DFT results

At the RPBE level, dolomite CaMgC2O6 (R-3) shows a cell volume (hexagonal axes, Z = 3) of 345.4 Å³. According to r2SCAN meta-GGA, Pd3Si (I4/mcm) has a cell volume (16 atoms) of 228.6 Å³. At the r2SCAN+rVV10 level, HfZr$_{2}$PtAuNiAl$_{3}$ (Imm2, orthorhombic) shows a cell volume of 616.9 Å³, a number of atoms in the cell of 36 and a volume per atom of 17.14 Å³. At the MACE-MPA-0+D3(BJ) (machine-learned potential) level, Cd$_{3}$MnS$_{3}$Se (Amm2, orthorhombic) shows a cell volume (Z = 2) of 400.2 Å³. According to DFT (PBEsol), MgMn$_{2}$Au$_{3}$ (P4/mmm, tetragonal) (remark: not the ground state) has a cell volume (6 atoms) of 97.47 Å³. According to r2SCAN+rVV10, L12 PtNi$_{3}$ (Pm$\bar{3}$m, cubic) has a cell volume (Z = 1) of 47.02 Å³. According to DFT (PBEsol), STO (SrTiO$_{3}$) (Amm2, orthorhombic) has a cell volume of 118.2 Å³, a number of atoms in the cell of 10 and a volume per atom of 11.82 Å³. At the r2SCAN+SOC level, Zn$_{3}$Si (P6$_{3}$/mmc, hexagonal) shows a cell volume (Z = 2) of 119.7 Å³ and a volume per atom of 14.96 Å³. At the r2SCAN meta-GGA level, In$_{2}$GaAlSiTe$_{4}$ (P1, triclinic) shows a cell volume (9 atoms) of 288.2 Å³. According to HSE06 hybrid DFT, Ag$_{2}$Al$_{2}$SeS$_{3}$ (C2, monoclinic) has a cell volume (16 atoms) of 355.0 Å³. According to r2SCAN0, palladium iodate (Pd(IO$_{3}$)$_{2}$) (Pbca, orthorhombic) has a cell volume (Z = 4) of 539.3 Å³ and a volume per atom of 14.98 Å³. At the DFT (PBEsol) level, W$_{3}$MoSi$_{8}$ (Immm, orthorhombic) shows a cell volume of 320.1 Å³, a number of formula units Z of 2 and a volume per atom of 13.34 Å³. At the r2SCAN meta-GGA level, NdMgSn (I4/mmm, tetragonal) shows a cell volume of 328.6 Å³, a number of formula units Z of 4 and a volume per atom of 27.38 Å³. According to AM05, YInN$_{2}$ (P3m1, trigonal) has a cell volume of 66.27 Å³ and a number of formula units Z of 1. At the DFT-LDA level, BiTaS4 (P2/m) shows a cell volume (Z = 1) of 131.4 Å³ and a volume per atom of 21.90 Å³. At the DFT (PBEsol) level, TiB4 (Immm) shows a cell volume (Z = 2) of 84.31 Å³. According to r2SCAN meta-GGA, Sr$_{4}$Sn$_{2}$N (I4$_{1}$/amd, tetragonal) has a cell volume of 825.4 Å³ and a number of formula units Z of 4. At the DFT (PBE) level, orthorhombic copper germanate (Pmma, orthorhombic) shows a cell volume (10 atoms) of 140.5 Å³. According to SOGGA, FeGa2 (Fddd) has a cell volume of 302.2 Å³, a number of formula units Z of 8 and a volume per atom of 12.59 Å³. At the r2SCAN meta-GGA level, CaYHf2N4 (Imma) shows a cell volume of 411.8 Å³ and a number of formula units Z of 4. According to r2SCAN meta-GGA, Sc2TaZn6 (P6/mmm) has a cell volume (9 atoms) of 145.7 Å³. At the PET-OMat-S (machine-learned potential) level, GaAl$_{3}$N$_{4}$ (P3m1, trigonal) shows a cell volume of 87.26 Å³ and a number of formula units Z of 1. According to r2SCAN meta-GGA, NbTi$_{3}$O$_{8}$ (P2/m, monoclinic) has a cell volume of 129.6 Å³, a number of formula units Z of 1 and a volume per atom of 10.80 Å³. According to DFT-LDA, germanium ditelluride (GeTe$_{2}$) (I$\bar{4}$2d, tetragonal) has a cell volume (12 atoms) of 372.5 Å³.